Calculated properties

F_S in monoclinic Mg₃SSe₂ in Cc was studied in r²SCAN+rVV10 with HSE06 band edges, where its number of unpaired electrons per defect of charge +1 equals 0.00, its number of unpaired electrons per defect of charge 0 equals 1 and its number of unpaired electrons per defect of charge -1 equals 0.00. Hᵢ in monoclinic Mo₄O₁₆Rb₄Th in C2/c was studied in r²SCAN with HSE06 band edges, where its number of unpaired electrons per defect of charge +1 equals 0.00, its number of unpaired electrons per defect of charge 0 equals 1 and its number of unpaired electrons per defect of charge -1 equals 0.00. V_Sr in orthorhombic Ba₂O₃Sr in Immm was studied in r²SCAN with HSE06 band edges (remark: further charges may be stable), where its number of unpaired electrons per defect of charge -1 equals 1 and its number of unpaired electrons per defect of charge -2 equals 0.00. Within r²SCAN with HSE06 band edges, Si_B in rhombohedral B₂Ca₃O₆ in R-3c is found to have a number of unpaired electrons per defect of charge +1 of 0.00, a number of unpaired electrons per defect of charge 0 of 1 and a number of unpaired electrons per defect of charge -1 of 0.00. V_In in orthorhombic AgInS₂ was studied in r²SCAN with HSE06 band edges, where its number of unpaired electrons per defect of charge -3 equals 0.00. V_Te in orthorhombic SbScTe₃ in Pnma (Wyckoff position 4c at (0.29, 0.25, 0.21)) was studied in r²SCAN+rVV10 with HSE06 band edges (remark: further charges may be stable), where its number of unpaired electrons per defect of charge +2 equals 0.00, its number of unpaired electrons per defect of charge 0 equals 0.00, its number of unpaired electrons per defect of charge -1 equals 1 and its number of unpaired electrons per defect of charge -2 equals 0.00. Within r²SCAN with HSE06 band edges, Zr_Lu in orthorhombic B₅Lu₃O₁₂ in Pmna (site multiplicity 4, Wyckoff letter e, coordinates 0.13 0 0) is found to have a number of unpaired electrons per defect of charge +1 of 0.00 and a number of unpaired electrons per defect of charge 0 of 1. Within r²SCAN with HSE06 band edges, Ge_Mg in monoclinic CaGeMg₃N₄ in Cm (on the 2a site, fractional coordinates 0.34, 0, 0.54) is found to have a number of unpaired electrons per defect of charge +2 of 0.00, a number of unpaired electrons per defect of charge +1 of 1 and a number of unpaired electrons per defect of charge 0 of 0.00. Within r²SCAN with HSE06 band edges, Oᵢ in tetragonal CuLiO in I4/mmm is found to have a number of unpaired electrons per defect of charge 0 of 2, a number of unpaired electrons per defect of charge -1 of 1 and a number of unpaired electrons per defect of charge -2 of 0.00. Nb on Si's site in pseudocubic Si3P4 in P-43m was studied in r²SCAN with HSE06 band edges, where its number of unpaired electrons per defect of charge +1 equals 0.00 and its number of unpaired electrons per defect of charge 0 equals 1. Hfᵢ in zircon-type HfO₄Si was studied in r²SCAN with HSE06 band edges, where its number of unpaired electrons per defect of charge +4 equals 0.00, its number of unpaired electrons per defect of charge +3 equals 1, its number of unpaired electrons per defect of charge +2 equals 0.00, its number of unpaired electrons per defect of charge +1 equals 1, its number of unpaired electrons per defect of charge 0 equals 0.00 and its number of unpaired electrons per defect of charge -2 equals 0.00. V_N in monoclinic C₈H₄F₃N in P2₁/c was studied in r²SCAN+rVV10 with HSE06 band edges, where its number of unpaired electrons per defect of charge +1 equals 0.00, its number of unpaired electrons per defect of charge 0 equals 1 and its number of unpaired electrons per defect of charge -1 equals 0.00. Within r²SCAN with HSE06 band edges, Zn_Li in tetragonal Li₄O₅U in I4/m (remark: further charges may be stable) is found to have a number of unpaired electrons per defect of charge +1 of 0.00 and a number of unpaired electrons per defect of charge 0 of 1. Cr_Ga in cubic AlGa₇P₈ in F-43m (on the 4a site, fractional coordinates 0, 0, 0) was studied in r²SCAN with HSE06 band edges, where its number of unpaired electrons per defect of charge +1 equals 2, its number of unpaired electrons per defect of charge 0 equals 3, its number of unpaired electrons per defect of charge -1 equals 4 and its number of unpaired electrons per defect of charge -2 equals 5. Be_Al in wurtzite AlN in P6₃mc was studied in r²SCAN with HSE06 band edges (remark: further charges may be stable), where its number of unpaired electrons per defect of charge 0 equals 1 and its number of unpaired electrons per defect of charge -1 equals 0.00. V_Si in tetragonal Ba₃O₅Si in I4/mcm was studied in r²SCAN with HSE06 band edges (remark: further charges may be stable), where its number of unpaired electrons per defect of charge +2 equals 0.00, its number of unpaired electrons per defect of charge +1 equals 1, its number of unpaired electrons per defect of charge 0 equals 0.00, its number of unpaired electrons per defect of charge -3 equals 1 and its number of unpaired electrons per defect of charge -4 equals 0.00. Within r²SCAN with HSE06 band edges, Eu_Ga in orthorhombic Al₂Ga₃P₃S₃ in Pmm2 (Wyck. 2h, x/a = 0.5, y/b = 0.17, z/c = 0.49) is found to have a number of unpaired electrons per defect of charge 0 of 6 and a number of unpaired electrons per defect of charge -1 of 7. C on O's site in Bi2Te2O5(TeO3)2 in P21/c (site 4e at 0.24 0.17 0.39) was studied in r²SCAN with HSE06 band edges, where its number of unpaired electrons per defect of charge +4 equals 0.00, its number of unpaired electrons per defect of charge +3 equals 1, its number of unpaired electrons per defect of charge +2 equals 0.00, its number of unpaired electrons per defect of charge 0 equals 0.00, its number of unpaired electrons per defect of charge -1 equals 1 and its number of unpaired electrons per defect of charge -2 equals 0.00. Interstitial W in WMoO6 in Amm2 was studied in r²SCAN with HSE06 band edges (remark: further charges may be stable), where its number of unpaired electrons per defect of charge +6 equals 0.00 and its number of unpaired electrons per defect of charge +5 equals 1. Within r²SCAN with HSE06 band edges, v_Ga in monoclinic AlGa₃N₄ in Pm (on the 1a site, fractional coordinates 0.5, 0, 0.67) is found to have a number of unpaired electrons per defect of charge +3 of 0.00, a number of unpaired electrons per defect of charge +1 of 0.00, a number of unpaired electrons per defect of charge 0 of 3, a number of unpaired electrons per defect of charge -1 of 2, a number of unpaired electrons per defect of charge -2 of 1 and a number of unpaired electrons per defect of charge -3 of 0.00. V_Mg in monoclinic MgO₆Sr₂U in P2₁/c was studied in r²SCAN with HSE06 band edges (remark: further charges may be stable), where its number of unpaired electrons per defect of charge +4 equals 0.00, its number of unpaired electrons per defect of charge +2 equals 0.00, its number of unpaired electrons per defect of charge +1 equals 1, its number of unpaired electrons per defect of charge -1 equals 1 and its number of unpaired electrons per defect of charge -2 equals 0.00. Within r²SCAN with HSE06 band edges, S_N in triclinic Ca₄N₄Ti in P-1 (2i site at (0.12, 0.17, 0.57)) (remark: further charges may be stable) is found to have a number of unpaired electrons per defect of charge +1 of 0.00 and a number of unpaired electrons per defect of charge 0 of 1. Within r²SCAN+rVV10 with HSE06 band edges, v_Sn in monoclinic As₃Mg₂PSn₂ in C2 (remark: further charges may be stable) is found to have a number of unpaired electrons per defect of charge +2 of 0.00, a number of unpaired electrons per defect of charge +1 of 1 and a number of unpaired electrons per defect of charge 0 of 0.00. S_O in alpha-PbO2-type GeO₂ was studied in r²SCAN with HSE06 band edges (remark: further charges may be stable), where its number of unpaired electrons per defect of charge +3 equals 1, its number of unpaired electrons per defect of charge +2 equals 0.00 and its number of unpaired electrons per defect of charge 0 equals 0.00.